{"formula": "niobium cobalt beryllium phosphide (Nb3Co3Be2P)", "sg": "P-62m", "xc": "r2SCAN meta-GGA", "ρ_calc [g cm⁻³]": 7.66, "energy above the convex hull of competing phases [meV atom⁻¹]": 19, "atomization energy per atom [eV per atom]": 5.34, "DOS at the Fermi level [per eV per atom]": 0.64}